formula	symmetry	system	functional	remark	result	observed
CuInMg2S4	I-42m	Sn(In) center	HSE06	-	ε(+/0) − Ev 1.75 eV; Ec − ε(+/0) 0.66 eV; ε(0/−) − Ev 2.03 eV; Ec − ε(0/−) 0.37 eV	-
Ag2PSe3 (silver hexaselenohypodiphosphate)	P212121	O(Se) center, site 4a at 0.24 0.2 0.79	HSE06	-	ε(0/2−) − Ev 1.49 eV; Ec − ε(0/2−) 0.38 eV	-
In2Se6Zn3	R3	V(Zn) center	r²SCAN+rVV10 with HSE06 band edges	-	ε(0/−) − Ev 0.82 eV; Ec − ε(0/−) 1.06 eV; ε(−/2−) − Ev 1.30 eV; Ec − ε(−/2−) 0.58 eV	-
P14Sr3	P21/c	O(P) center, site 4e at 0.25 0.0 0.68	DD-RSH-CAM	-	ε(2−/3−) − Ev 2.30 eV; Ec − ε(2−/3−) 0.45 eV	-
scheelite calcium wolframate	-	Nb(W) center	r²SCAN with HSE06 band edges	further charges may be stable	ε(0/−) − Ev 1.48 eV; Ec − ε(0/−) 4.20 eV	-
gamma-bismuth tungsten oxide	-	W(Bi) center, site 4a at 0.02 0.58 0.49	r²SCAN with HSE06 band edges	further charges may be stable	ε(3+/2+) − Ev 2.68 eV; Ec − ε(3+/2+) 0.67 eV	-
BaGeO3	P212121	Cl on O's site, site 4a at 0.24 0.62 0.68	r²SCAN with HSE06 band edges	-	ε(+/−) − Ev 3.51 eV; Ec − ε(+/−) 1.97 eV	-
Ti2Pt2SnSi	Pm	Si vacancy, site 1a at 0.25 0 0.24	r²SCAN with HSE06 band edges	further charges may be stable	ε(2−/3−) − Ev 1.02 eV; Ec − ε(2−/3−) 0.42 eV; ε(3−/4−) − Ev 1.24 eV; Ec − ε(3−/4−) 0.20 eV	-
m-zirconium(IV) oxide	-	Ca(Zr)-H(i) associate	HSE06	the host may rearrange around Ca_Zr–H_i(+1)	ε(+/−) − Ev 1.11 eV; Ec − ε(+/−) 4.10 eV	-
Al7FO16Sr6	I-42d	Fe(Al) center, site 16e at 0.02 0.73 0.39	DD-RSH-CAM	-	ε(2+/+) − Ev 0.26 eV; Ec − ε(2+/+) 7.45 eV; ε(+/0) − Ev 1.39 eV; Ec − ε(+/0) 6.31 eV; ε(0/−) − Ev 6.56 eV; Ec − ε(0/−) 1.15 eV	-
alpha-gallium mononitride	-	C(Ga)-F(i) associate	r2SCAN	C_Ga–F_i can rearrange into a lower defect	ε(+/0) − Ev 0.40 eV	-
MgZnSeS	P3m1	Al on Zn's site	HSE06	-	ε(+/0) − Ev 2.81 eV; Ec − ε(+/0) 0.04 eV	-
wurtzite CdS	P63mc	Cl on S's site	r²SCAN+rVV10 with HSE06 band edges	further charges may be stable	ε(+/0) − Ev 2.20 eV; Ec − ε(+/0) 0.03 eV	CdS (P63mc): defect level below the conduction band 32.7 meV (for Cl, donor), defect level below the conduction band 32.7 meV (for Cl, donor, S site)
6H-carborundum	-	N(C) center, site 2a at 0 0 0.37	r²SCAN with HSE06 band edges	further charges may be stable	ε(+/0) − Ev 2.83 eV; Ec − ε(+/0) 0.08 eV	SiC (6H, P63mc): defect level below the conduction band 142 meV (for N, donor, k2 site), defect level below the conduction band 0.081 eV (for N, donor)
cubic dysprosium sesquioxide	-	Zn(i) center	HSE06	4f levels left out	ε(2+/0) − Ev 4.31 eV; Ec − ε(2+/0) 1.17 eV; ε(0/−) − Ev 4.89 eV; Ec − ε(0/−) 0.60 eV; ε(−/2−) − Ev 5.26 eV; Ec − ε(−/2−) 0.22 eV	-
BiFS2Sr	P4/nmm	F(S) center, site 2c at 0.25 0.25 0.81	DD-RSH-CAM	further charges may be stable; By its imaginary polar vibration the perfect crystal would distort at 0 K, and these numbers are for the undistorted form	ε(+/0) − Ev 1.17 eV; Ec − ε(+/0) 0.00 eV	-
rutile GeO2	P42/mnm	vacancy of O next to a vacancy of O	PBE0	v_O–v_O(+4) may not be converged	ε(4+/2+) − Ev 1.78 eV	-
Ge3S2Se	P21/m	V(Ge) center, site 2e at 0.26 0.25 0.49	r²SCAN+rVV10 with HSE06 band edges	-	ε(0/−) − Ev 0.02 eV; Ec − ε(0/−) 0.88 eV; ε(−/2−) − Ev 0.07 eV; Ec − ε(−/2−) 0.83 eV	-
CaSnSr	Pnma	V(Sr) center	r²SCAN with HSE06 band edges	-	ε(0/−) − Ev 0.01 eV; Ec − ε(0/−) 0.66 eV; ε(−/2−) − Ev 0.05 eV; Ec − ε(−/2−) 0.62 eV	-
LiO2Ta	P63/mmc	Cl(O) center	HSE06	further charges may be stable	ε(+/0) − Ev 2.06 eV; Ec − ε(+/0) 0.63 eV; ε(0/−) − Ev 2.23 eV; Ec − ε(0/−) 0.47 eV	-
O8P2SnSrZn	P-1	In(Sn) center	r²SCAN with HSE06 band edges	-	ε(+/−) − Ev 2.07 eV; Ec − ε(+/−) 2.45 eV	-
alpha-aluminum(III) oxide	R-3c	Cl(O)-Zr(Al) associate	HSE06	Cl_O–Zr_Al(-2) has rearranged away from the named sites; the host may rearrange around Cl_O–Zr_Al(-2); some electrons of Cl_O–Zr_Al(-3) may be the host's own	ε(2−/3−) − Ev 8.08 eV; Ec − ε(2−/3−) 0.02 eV	-
β-sodium tetrahydridoborate	P42/nmc	Si(B) center	DD-RSH-CAM	further charges may be stable	ε(+/−) − Ev 6.73 eV; Ec − ε(+/−) 3.22 eV	-
chalcopyrite BeGeP2	-	Al(Be) center	r²SCAN with HSE06 band edges	further charges may be stable	ε(+/0) − Ev 1.57 eV; Ec − ε(+/0) 0.05 eV	-